First-principles data

compound	space group	theory	result
Ni5Co3	P2/m	r2SCAN	distance to the convex hull 17 meV/atom; crystal binding energy relative to isolated atoms 4.68 eV per atom; N(EF) 0.89 per eV per atom; unenhanced Sommerfeld coefficient γ 16.72 mJ/(mol K²); density ρ 9.22 g/cm3
ZnRhZrMg	F-43m	r2SCAN	distance to the convex hull 70 meV/atom; crystal binding energy relative to isolated atoms 4.07 eV per atom; N(EF) 0.62 per eV per atom; unenhanced Sommerfeld coefficient γ 5.84 mJ/(mol K²); density ρ 7.00 g/cm3
NiRh2	Pmmm	r2SCAN	distance to the convex hull 38 meV/atom; crystal binding energy relative to isolated atoms 5.14 eV per atom; N(EF) 1.13 per eV per atom; unenhanced Sommerfeld coefficient γ 8.01 mJ/(mol K²); density ρ 11.37 g/cm3
ZnRhLa2	P21/m	r2SCAN	distance to the convex hull 21 meV/atom; crystal binding energy relative to isolated atoms 4.26 eV per atom; N(EF) 0.70 per eV per atom; unenhanced Sommerfeld coefficient γ 6.60 mJ/(mol K²); density ρ 7.16 g/cm3
ZnAg3Mg2Sc2	P-4m2	r2SCAN	distance to the convex hull 9 meV/atom; crystal binding energy relative to isolated atoms 2.97 eV per atom; N(EF) 0.60 per eV per atom; unenhanced Sommerfeld coefficient γ 11.36 mJ/(mol K²); density ρ 5.90 g/cm3
V4GeSiN2	P-6m2	r2SCAN	distance to the convex hull 111 meV/atom; crystal binding energy relative to isolated atoms 5.42 eV per atom; N(EF) 0.48 per eV per atom; unenhanced Sommerfeld coefficient γ 9.04 mJ/(mol K²); density ρ 5.96 g/cm3
Ru5Nb4Zr	P4/mmm	r2SCAN	distance to the convex hull 82 meV/atom; crystal binding energy relative to isolated atoms 6.60 eV per atom; N(EF) 1.02 per eV per atom; unenhanced Sommerfeld coefficient γ 24.1 mJ/(mol K²); density ρ 9.98 g/cm3
Sr4As	Pm-3m	r2SCAN+rVV10	distance to the convex hull 115 meV/atom; crystal binding energy relative to isolated atoms 2.74 eV per atom; N(EF) 0.60 per eV per atom; unenhanced Sommerfeld coefficient γ 7.15 mJ/(mol K²); density ρ 3.01 g/cm3
NiMg3Ca	Cmmm	r2SCAN	distance to the convex hull 43 meV/atom; crystal binding energy relative to isolated atoms 2.47 eV per atom; N(EF) 0.57 per eV per atom; unenhanced Sommerfeld coefficient γ 6.75 mJ/(mol K²); density ρ 2.57 g/cm3
ScRhIn	Cmcm	r2SCAN	distance to the convex hull 73 meV/atom; crystal binding energy relative to isolated atoms 4.71 eV per atom; N(EF) 0.54 per eV per atom; unenhanced Sommerfeld coefficient γ 3.81 mJ/(mol K²); density ρ 7.72 g/cm3
La8As4PS3	R-3m	r2SCAN+rVV10	distance to the convex hull 5 meV/atom; crystal binding energy relative to isolated atoms 5.78 eV per atom; N(EF) 0.34 per eV per atom; unenhanced Sommerfeld coefficient γ 13.0 mJ/(mol K²); density ρ 5.78 g/cm3
Ga4AgMg5	P4/mmm	r2SCAN	distance to the convex hull 49 meV/atom; crystal binding energy relative to isolated atoms 2.41 eV per atom; N(EF) 0.31 per eV per atom; unenhanced Sommerfeld coefficient γ 7.4 mJ/(mol K²); density ρ 4.56 g/cm3
V5Si3N	P63/mcm	r2SCAN	distance to the convex hull 33 meV/atom; crystal binding energy relative to isolated atoms 5.46 eV per atom; N(EF) 0.65 per eV per atom; unenhanced Sommerfeld coefficient γ 13.68 mJ/(mol K²); density ρ 5.52 g/cm3
PdUSb2	P4/nmm	r2SCAN	distance to the convex hull 0.0 meV/atom; crystal binding energy relative to isolated atoms 4.31 eV per atom; N(EF) 0.57 per eV per atom; unenhanced Sommerfeld coefficient γ 5.36 mJ/(mol K²); density ρ 10.29 g/cm3; energy of formation including the spin-orbit interaction -0.646 eV per atom
Ag5AsSe6	C2/m	r2SCAN	distance to the convex hull 48 meV/atom; crystal binding energy relative to isolated atoms 2.78 eV per atom; N(EF) 0.52 per eV per atom; unenhanced Sommerfeld coefficient γ 14.6 mJ/(mol K²); density ρ 7.18 g/cm3
Ba2Mn2P2N	C2/m	r2SCAN	distance to the convex hull 0.0 meV/atom; crystal binding energy relative to isolated atoms 4.18 eV per atom; N(EF) 0.28 per eV per atom; unenhanced Sommerfeld coefficient γ 4.62 mJ/(mol K²); density ρ 5.12 g/cm3